DFT results

RuSbTe (P21)
functional: r2SCAN shifted to the HSE06 gap
b-axis refractive index at 589 nm: 5.04
RI (589 nm, ⊥ bc plane): 5.00
index of refraction along c at a wavelength of 589 nm: 5.36

lithium dysprosium erbium sulfide (Li3DyEr2S6) (C2/m)
functional: r2SCAN shifted to the HSE06 gap
index of refraction at 589 nm for light polarized perpendicular to the ab-plane: 2.36
b-axis refractive index at 589 nm: 2.47
refractive index for 589 nm light polarised parallel to the a-axis: 2.47

C6H13N3O11P2Zn2 (P-1)
functional: r2SCAN+rVV10 shifted to the HSE06 gap
n (λ = 589 nm, E at 46° to c): 1.59
refractive index at 589 nm in a direction 25° from the b axis: 1.64
refractive index for 589 nm light polarised at an angle of 39° to the a-axis: 1.68

aluminum rhodium bromide (Al2RhBr8) (C2/m)
functional: r2SCAN+rVV10 shifted to the HSE06 gap
b-axis refractive index at 589 nm: 1.93
refractive index for 589 nm light polarised at an angle of 37° to the a-axis: 1.95
n (λ = 589 nm, E at 38° to c): 2.04

francium platinum hydride (Fr2PtH4) (I4/mmm)
functional: r2SCAN shifted to the HSE06 gap + SOC
no(589 nm): 1.89
index of refraction along c at a wavelength of 589 nm: 1.92

Li4FeZrO6 (C2)
functional: r2SCAN+U shifted to the HSE06 gap
n (λ = 589 nm, E at 39° to c): 0.94
b-axis refractive index at 589 nm: 1.56
refractive index for 589 nm light polarised at an angle of 21° to the a-axis: 2.40

KAsBrF3 (P-1)
functional: r2SCAN shifted to the HSE06 gap
refractive index for 589 nm light polarised at an angle of 50° to the a-axis: 1.62
n (λ = 589 nm, E at 27° to c): 1.80
refractive index at 589 nm in a direction 28° from the b axis: 1.83

potassium praseodymium iodide (K2PrI5) (Pnma)
functional: r2SCAN+rVV10 shifted to the HSE06 gap
refractive index for 589 nm light polarised parallel to the a-axis: 2.08
b-axis refractive index at 589 nm: 2.11
index of refraction along c at a wavelength of 589 nm: 2.10

C7H6CoN4 (C2/c)
functional: r2SCAN+rVV10 shifted to the HSE06 gap
b-axis refractive index at 589 nm: 1.63
n (λ = 589 nm, E at 48° to c): 1.67
refractive index for 589 nm light polarised at an angle of 20° to the a-axis: 1.81

Ag2CdZn3Ga2S8 (P1)
functional: r2SCAN shifted to the HSE06 gap
RI (λ = 589 nm, close to the ac-plane normal): 2.46
n (λ = 589 nm, E at 8° to c): 2.46
refractive index for 589 nm light polarised at an angle of 5° to the a-axis: 2.48

francium gold bromide (FrAuBr3) (I4/mmm)
functional: r2SCAN+rVV10 shifted to the HSE06 gap
no(589 nm): 1.28
index of refraction along c at a wavelength of 589 nm: 2.30

cesium bismuth cadmium telluride (CsBiCdTe3) (Cmcm)
functional: r2SCAN+rVV10 shifted to the HSE06 gap
refractive index for 589 nm light polarised parallel to the a-axis: 4.15
b-axis refractive index at 589 nm: 3.42
index of refraction along c at a wavelength of 589 nm: 5.36

thallium palladium iodide (Tl2PdI4) (P4/mmm)
functional: r2SCAN+rVV10 shifted to the HSE06 gap
no(589 nm): 2.77
index of refraction along c at a wavelength of 589 nm: 2.29

intermetallic LaNbPt2Sn2 (Pmn21)
functional: r2SCAN shifted to the HSE06 gap
refractive index for 589 nm light polarised parallel to the a-axis: 5.24
b-axis refractive index at 589 nm: 5.62
index of refraction along c at a wavelength of 589 nm: 5.39

CdGa4Sb4S (R3m)
functional: r2SCAN+rVV10 shifted to the HSE06 gap
no(589 nm): 4.38
index of refraction along c at a wavelength of 589 nm: 3.99

rubidium lead bromide (RbPbBr3) (Pnma)
functional: r2SCAN shifted to the HSE06 gap + SOC
refractive index for 589 nm light polarised parallel to the a-axis: 2.10
b-axis refractive index at 589 nm: 2.20
index of refraction along c at a wavelength of 589 nm: 2.16

thallium bismuth fluoride (TlBiF4) (P21/m)
functional: r2SCAN shifted to the HSE06 gap + SOC
n (λ = 589 nm, E at 25° to c): 1.94
refractive index for 589 nm light polarised at an angle of 32° to the a-axis: 2.02
b-axis refractive index at 589 nm: 2.06

manganese niobium oxide (Mn4Nb2O9) (Cc)
functional: r2SCAN+U shifted to the HSE06 gap
refractive index for 589 nm light polarised at an angle of 25° to the a-axis: 2.26
n (λ = 589 nm, E at 28° to c): 2.30
b-axis refractive index at 589 nm: 2.32

V4OF11 (P1)
functional: r2SCAN+U shifted to the HSE06 gap
refractive index for 589 nm light polarised at an angle of 46° to the a-axis: 1.70
n (λ = 589 nm, E at 41° to c): 1.86
refractive index at 589 nm in a direction 4° from the b axis: 1.92

K3InF4 (Pmn21)
functional: r2SCAN shifted to the HSE06 gap
refractive index for 589 nm light polarised parallel to the a-axis: 1.67
b-axis refractive index at 589 nm: 1.68
index of refraction along c at a wavelength of 589 nm: 1.65

Li2AgPdF6 (P1)
functional: r2SCAN shifted to the HSE06 gap
refractive index at 589 nm nearly parallel to a*: 2.00
refractive index at 589 nm in a direction 42° from the b axis: 2.14
n (λ = 589 nm, E at 42° to c): 2.36

francium titanium chloride (FrTi2Cl7) (P21/m)
functional: r2SCAN+U+rVV10 shifted to the HSE06 gap
refractive index for 589 nm light polarised at an angle of 29° to the a-axis: 1.83
n (λ = 589 nm, E at 30° to c): 1.94
b-axis refractive index at 589 nm: 1.96

C22H20N6NiS4 (P-1)
functional: r2SCAN+rVV10 shifted to the HSE06 gap
n (λ = 589 nm, E at 35° to c): 1.75
refractive index at 589 nm in a direction 35° from the b axis: 2.28
n (λ = 589 nm, E at 57° to c): 2.43

CuV5O12 (C2)
functional: r2SCAN+U shifted to the HSE06 gap
n (λ = 589 nm, E at 6° to c): 2.48
b-axis refractive index at 589 nm: 2.75
refractive index at 589 nm nearly parallel to a*: 2.94

cesium nickel chloride (Cs3NiCl7) (P4/mbm)
functional: r2SCAN+U+rVV10 shifted to the HSE06 gap
no(589 nm): 2.32
index of refraction along c at a wavelength of 589 nm: 2.33

NaCaTiCl6 (C2/c)
functional: r2SCAN+U+rVV10 shifted to the HSE06 gap
n (λ = 589 nm, E at 22° to c): 1.77
refractive index for 589 nm light polarised at an angle of 22° to the a-axis: 1.79
b-axis refractive index at 589 nm: 1.81

lithium yttrium tantalum oxide (LiY2TaO6) (R3)
functional: r2SCAN shifted to the HSE06 gap
no(589 nm): 1.98
index of refraction along c at a wavelength of 589 nm: 1.93

CoGe2F6 (C2/c)
functional: r2SCAN+U shifted to the HSE06 gap
n (λ = 589 nm, E at 13° to c): 1.65
b-axis refractive index at 589 nm: 1.67
refractive index for 589 nm light polarised at an angle of 28° to the a-axis: 1.71

sodium iron indium oxide (Na4FeIn3O8) (R-3m)
functional: r2SCAN+U shifted to the HSE06 gap
no(589 nm): 1.98
index of refraction along c at a wavelength of 589 nm: 1.86

cesium lanthanum yttrium selenide (Cs3LaY2Se6) (C2/m)
functional: r2SCAN+rVV10 shifted to the HSE06 gap
index of refraction at 589 nm for light polarized perpendicular to the ab-plane: 2.33
b-axis refractive index at 589 nm: 2.42
refractive index for 589 nm light polarised parallel to the a-axis: 2.42

cesium lithium cerium selenide (Cs3LiCe2Se6) (C2/m)
functional: r2SCAN+rVV10 shifted to the HSE06 gap
index of refraction at 589 nm for light polarized perpendicular to the ab-plane: 2.60
refractive index for 589 nm light polarised parallel to the a-axis: 3.15
b-axis refractive index at 589 nm: 3.18

Fr2(OH)Br (P21/m)
functional: r2SCAN+rVV10 shifted to the HSE06 gap
refractive index for 589 nm light polarised at an angle of 30° to the a-axis: 1.70
b-axis refractive index at 589 nm: 1.70
n (λ = 589 nm, E at 11° to c): 1.72